Substitutional N on the O site in Ba2 O6 Sr1 W1 (C2/m, monoclinic) (Wyckoff position 8j (0.04, 0.27, 0.32)) was studied in r²SCAN with HSE06 band edges, where its free-to-bound emission linewidth at 300 K (electron capture in charge state 0) equals 0.77 eV.